Simulation summary

When Y4TeSSe4 (space group Cm) is calculated with mBEEF, the volume of the conventional unit cell (20 atoms) is 597.7 Å³. We ran PET-OMAD-S (machine-learned potential) on K2PtSe2 (space group C2/m) and found that its conventional cell volume is 264.2 Å³ and its number of formula units Z is 2.